Computed values

## trigonal RbCrS2O8 [P-3], absolute temperature 300 K
r2SCAN+U results
median speed (heat carriers along the best direction): 2.4 km/s

## monoclinic RuO5P [C2/c], absolute temperature 300 K
r2SCAN results
median speed (heat carriers along the worst direction): 2.0 km/s
median lifetime (heat carriers along the worst direction): 4.7 ps

## BaSb2O4 [C2/m], at 300 K
r2SCAN+rVV10 results
median speed (heat carriers along the best direction): 1.9 km/s
median lifetime (heat carriers along the best direction): 5.8 ps

## SrPtIrO6 [P312], at 600 K
r2SCAN results
median speed (heat carriers along the worst direction): 1.3 km/s
median lifetime (heat carriers along the worst direction): 7.3 ps

## trigonal RbFeS2O8 [P-3], absolute temperature 300 K
r2SCAN+U results
median speed (heat carriers): 2.5 km/s

## Sr2MnO3F [P4/nmm], at 300 K
r2SCAN+U results
median speed (heat carriers along the best direction): 2.4 km/s
median lifetime (heat carriers along the best direction): 1.8 ps

## Zr2S [Pnnm], at 300 K
r2SCAN results
median speed (heat carriers along the worst direction): 2.1 km/s
median lifetime (heat carriers along the worst direction): 21 ps

## orthorhombic silicon diphosphide [Pnma], absolute temperature 600 K
r2SCAN+rVV10 results
median speed (heat carriers along the best direction): 3.3 km/s
median lifetime (heat carriers along the best direction): 16 ps

## orthorhombic AuCsS [Cmcm], absolute temperature 300 K
r2SCAN+rVV10 results
median speed (heat carriers along the worst direction): 1.1 km/s
median lifetime (heat carriers along the worst direction): 7.8 ps

## BaSnSi2O6 [Cmcm], at 600 K
r2SCAN results
median speed (heat carriers along the worst direction): 2.2 km/s
median lifetime (heat carriers along the worst direction): 5.0 ps

## orthorhombic MoYN3 [Cmcm], absolute temperature 600 K
r2SCAN results
median speed (heat carriers along the best direction): 2.9 km/s
median lifetime (heat carriers along the best direction): 4.4 ps

## 3R-MoSeS [R3m], at 300 K
r2SCAN+rVV10 results
median speed (heat carriers along the best direction): 2.8 km/s
median lifetime (heat carriers along the best direction): 32 ps

## trigonal Gd2GeCl2 [P-3m1], absolute temperature 300 K
r2SCAN+rVV10 results
median speed (heat carriers along the worst direction): 0.72 km/s
median lifetime (heat carriers along the worst direction): 40 ps

## orthorhombic InScBa2S5 [Cmc21], absolute temperature 300 K
r2SCAN+rVV10 results
median speed (heat carriers along the worst direction): 1.7 km/s
median lifetime (heat carriers along the worst direction): 18 ps

## triclinic RhPS4 [P-1], absolute temperature 600 K
r2SCAN+rVV10 results
median speed (heat carriers along the best direction): 4.2 km/s
median lifetime (heat carriers along the best direction): 5.3 ps